Calculated properties

Compound  Symmetry  Functional  Position of the strongest infrared absorption band [cm⁻¹]  Intensity of the strongest infrared line [km/mol]  Total IR intensity [km/mol]  Highest LO frequency of the IR-active modes [cm⁻¹]
magnesium metaphosphate  C2/c  r2SCAN  887  1479  6561  1353
F4 Mn3 O2  P4₂/mnm  r²SCAN+U and HSE06  354  744  3448  711
hollandite-type manganese(IV) oxide  -  r²SCAN+U and HSE06  529  1184  3464  812
O7 Sb1 Tb3  Cmcm  r2SCAN  270  1434  8767  757
P1 S1 Sb1  P1  r²SCAN+rVV10 and r²SCAN  443  182  672  460
Ba2Sc2(B2O5)(BO3)2  C2/c  r2SCAN  1307  3536  18817  1437
Ca1 Cu2 O4  I4₁/a  r2SCAN  655  772  2637  691
Ca2ScNbO6  P21/c  r2SCAN  229  1666  13812  751
F6 Mn2 Sr1  C2/m  r²SCAN+U and HSE06  360  447  2039  482
rutile zinc difluoride  -  r2SCAN  388  261  675  506
Be1 Hg1 Se2  P4̄m2  r2SCAN  397  938  1513  503